Task: estimate the r²SCAN result for HfZrAuN (Cmcm).
Answer: hafnium 5d density of states at the Fermi energy per eV per hafnium atom 0.40, zirconium 4d density of states at the Fermi energy per eV per zirconium atom 0.30, gold 5d density of states at the Fermi energy per eV per gold atom 0.047 and nitrogen 2p density of states at the Fermi energy per eV per nitrogen atom 0.044